Calculated properties

crystal & space group & case & functional & work function Φ [eV] \\
\hline
Be$_2$RuNi$_2$Zr & Cmmm & (201) surface, no spin & r²SCAN & 4.33 \\
V6Si5 & Ibam & (110) surface & r²SCAN & 4.89 \\
Ti$_4$O$_5$ & I4/m & (001) surface, terminated by Ti$_4$O$_5$ over Ti$_4$O$_5$ & r²SCAN & 2.01 \\
Os2TaAl & Fm-3m & (331) surface & r²SCAN & 4.67 \\